DFT results

baddeleyite (O2Zr), La replacing Zr paired with C replacing O (La_Zr–C_O) / HSE06 / binding energy (positive if they attract) (C_O(+1) + La_Zr(-1) → C_O–La_Zr(0)): 0.89 eV / binding energy (positive if they attract) (C_O(0) + La_Zr(-1) → C_O–La_Zr(-1)): 0.65 eV / binding energy (positive if they attract) (C_O(-2) + La_Zr(-1) → C_O–La_Zr(-3)): -0.81 eV
ferroelectric orthorhombic HfO2, H interstitial paired with Mg replacing Hf (H_i–Mg_Hf) / r²SCAN (remark: the host may rearrange around Mg_Hf–H_i(+2); a lower state of Mg_Hf–H_i(+2) may be missing; the host may rearrange around Mg_Hf(+1)) / binding energy (positive if they attract) (Mg_Hf(+1) + H_i(+1) → Mg_Hf–H_i(+2)): 0.27 eV
4H-CSi, B replacing Si paired with B replacing Si (B_Si–B_Si) / HSE06 / binding energy (positive if they attract) (B_Si(0) + B_Si(0) → B_Si–B_Si(0)): 0.91 eV / binding energy (positive if they attract) (B_Si(-1) + B_Si(0) → B_Si–B_Si(-1)): 0.26 eV / binding energy (positive if they attract) (B_Si(-1) + B_Si(-1) → B_Si–B_Si(-2)): -0.57 eV
wurtzite GaN, Ge replacing Ga paired with As replacing N (Ge_Ga–As_N) / HSE06 / binding energy (positive if they attract) (As_N(0) + Ge_Ga(+1) → As_N–Ge_Ga(+1)): 0.15 eV